[r2SCAN meta-GGA] SrMgPt2Zn2 [P-3m1]: bare conduction-electron plasma energy Ep = 5.21 eV, smallest principal Drude plasma energy ħω_p = 3.77 eV, lowest plasmon energy = 6.87 eV, plasmonic quality factor −ε1/ε2 at 633 nm = 0.42, solar absorptivity of the opaque material = 36 %